Computed values

| Crystal | Space group | Functional | Result |
|---|---|---|---|
| MoO3 | Pm-3m | PET-OMAD-S (machine-learned potential) | volume of the conventional unit cell (4 atoms) 54.48 Å³ |
| ordered CGe2.5Si2.5 | P3m1 | r2SCAN meta-GGA | unit cell volume 216.6 Å³; number of atoms in the cell 12 |
| ZrBa2GeO6 | Fm-3m | PET-OMAD-S (machine-learned potential) | volume of the unit cell (Z = 4) 523.7 Å³ |
| La2CoMnO6 | P21/c | r2SCAN meta-GGA | unit-cell volume (20 atoms) 234.3 Å³; volume per atom 11.72 Å³ |
| MnHgS2 | Cm | GGA-PBE | unit cell volume 191.1 Å³; number of atoms in the cell 8 |
| ZnMgCa4P2As2 | Cm | r2SCAN meta-GGA | unit cell volume 473.9 Å³; number of formula units Z 2 |
| ZnO | F-43m | PBE+D4+U | unit-cell volume (Z = 4) 87.25 Å³; volume per atom 10.91 Å³ |
| In2GeTe | I-42d | DFT-LDA | unit cell volume (Z = 4) 497.9 Å³; volume per atom 31.12 Å³ |
| Cr2NbC2 | R-3m | DFT-LDA | unit cell volume (hexagonal axes) 152.0 Å³; number of atoms in the cell 15 |
| Pd2MgY2 | Immm | r2SCAN meta-GGA | volume of the unit cell (10 atoms) 218.8 Å³; volume per atom 21.88 Å³ |
| MoReO6 | P4mm | GGA-PBEsol | volume of the unit cell 108.0 Å³; number of formula units Z 1 |
| Hf4C2SbAs | P-6m2 | r2SCAN meta-GGA | volume of the conventional unit cell (8 atoms) 132.5 Å³ |
| Tc2FeNaO6 | R3 | r2SCAN+U | conventional cell volume (hexagonal axes) 327.3 Å³; number of atoms in the cell 30 |
| SnCdCaCl6 | P-31c | r2SCAN+rVV10 | unit cell volume 490.1 Å³; number of atoms in the cell 18; volume per atom 27.23 Å³ |
| orthorhombic Al6Mn | - | MACE-MPA-0 (machine-learned potential) | volume of the conventional unit cell (Z = 4) 419.9 Å³ |
| CuGaC4P2N2 | Cmm2 | r2SCAN meta-GGA | unit-cell volume 476.9 Å³; number of formula units Z 2; volume per atom 23.84 Å³ |